At the DFT (LDA) level, W3P2N [R32, rhombohedral] shows a cell volume V (hexagonal axes, Z = 3) of 229.4 Å³.
According to PBE0+SOC, Mg2Zn3S2Te3 [R3m, rhombohedral] has a volume of the unit cell (hexagonal axes) of 800.3 Å³ and a number of formula units Z of 3.
According to DFT-r2SCAN, HfTaAlC [P63mc] has a unit cell volume of 122.0 Å³ and a number of formula units Z of 2.
At the SevenNet-l3i5 (machine-learned potential) level, FeCoNi [P2/m, monoclinic] shows a unit cell volume of 68.06 Å³ and a number of formula units Z of 2.
According to DFT-PBE, Nb3Sb [Pm-3n, cubic] has a cell volume (Z = 2) of 150.3 Å³.
According to DFT-PBE, Ag2SeS4 [Fmm2] has a volume of the unit cell of 1771 Å³, a number of formula units Z of 8 and a volume per atom of 31.63 Å³.
At the MACE-MPA-0 (machine-learned potential) level, CdZnIn4O8 [F-43m, cubic] shows a volume of the conventional unit cell of 776.1 Å³ and a number of formula units Z of 4.
At the SevenNet-l3i5 (machine-learned potential) level, MgZn2S3 [P3m1, trigonal] shows a cell volume V (Z = 1) of 127.0 Å³.